## tetragonal As2BaNi2 (space group #139)
r²SCAN results
average on-site force constant of Ba: 57 N/m
average on-site force constant of Ni: 101 N/m
average on-site force constant of As: 133 N/m